* (100)-oriented Nb12O29 surface in C2/m, terminated by a half layer of O, with Nb, O, a half layer of O, Nb, O, O, a half layer of O and Nb beneath: r²SCAN surface energy per unit area 1.07 J/m2